First-principles data

Compound	Space group	Case	Theory	Remark	Result
monoclinic In3AsS3	Cm	-	DFT-HSE06	-	electronic permittivity 6.30; refractive index 2.51; birefringence 0.127; reflectance below the gap 0.185; electronic polarisability 29.2 Å³ per formula unit
hexagonal YMgAg2	P63/mmc	-	DFT-r2SCAN	-	volume 22 Å³/atom
monoclinic CuNbO3	C2/m	holes in the valence band	r²SCAN + SOC	The undoped crystal's own electrons and holes change the coefficient by 10 μV/K or more up to 10¹⁹ per cm³ at 900 K, and the second set's often at heavier doping and lower temperature too. Those values, of which some even have their sign reversed, hang on the gap, and on giving electrons and holes the same relaxation time. r2SCAN usually makes a gap too narrow. HSE06 gives these bands a gap of 2.19 eV; The holes are so heavy that they may hop rather than move in bands, which the calculation assumes	highest power factor over relaxation time (300 K) 7.1 ×10¹⁰ W/(m K² s); highest power factor over relaxation time (600 K) 7.2 ×10¹⁰ W/(m K² s); highest power factor over relaxation time (900 K) 6.2 ×10¹⁰ W/(m K² s)
monoclinic La6ON5	C2/m	-	DFT-r2SCAN	-	unscreened plasma energy of free electrons 3.28 eV; least unscreened plasma energy over polarisations 3.23 eV; lowest plasmon 1.22 eV; width of clear window above plasmon 0.42 eV; sunlight absorbed by an opaque piece 69 %; daylight through a 10 nm film 71 %
H5As3O10	P-1	-	r²SCAN+rVV10	-	energy above hull 0.0 meV/atom; cohesive energy 3.94 eV/atom; density 3.63 g/cm³
NaZnHP2O7	P-1	at 300 K	DFT-r2SCAN	-	frequency below which heat is carried in 100 nm grains (50%) 61 cm-1; frequency below which heat is carried in 100 nm grains (90%) 289 cm-1
P-4m2 AlInP2(100) [zincblende (110)] on Fm-3m CaF2(110)	-	-	r²SCAN+rVV10 with HSE06 band edges	-	valence offset (film less substrate) 6.22 eV; conduction offset (film less substrate) -1.08 eV
La2IrAg	R-3m	(11-20) surface, 8.4 Å film	SG4	-	density of states within about 0.2 eV of the Fermi level 0.537 states/eV per atom